DFT results

According to r²SCAN shifted to the HSE06 gap, Zn4Li3RbF12 (Im-3, cubic) has an onset of direct absorption at 10 per μm of 8.44 eV, a direct absorption at 589 nm of 0.00 per μm and an efficiency of an ideal solar cell 0.5 μm thick by direct absorption of 0.0 %.
According to r²SCAN+U shifted to the HSE06 gap, ZrNiF6 (Fm-3m, cubic) has an onset of direct absorption at 10 per μm of 7.24 eV, a direct absorption at 589 nm of 0.00 per μm and an efficiency of an ideal solar cell 0.5 μm thick by direct absorption of 0.0 %.
At the r²SCAN shifted to the HSE06 gap level, Al7GaLa8O24 (Pm-3m, cubic) shows an onset of direct absorption at 10 per μm of 5.83 eV, a direct absorption at 589 nm of 0.00 per μm and an efficiency of an ideal solar cell 0.5 μm thick by direct absorption of 0.0 %.
According to r²SCAN shifted to the HSE06 gap, rock-salt NaCl (Fm-3m, cubic) has an onset of direct absorption at 10 per μm of 7.19 eV, a direct absorption at 589 nm of 0.00 per μm and an efficiency of an ideal solar cell 0.5 μm thick by direct absorption of 0.0 %.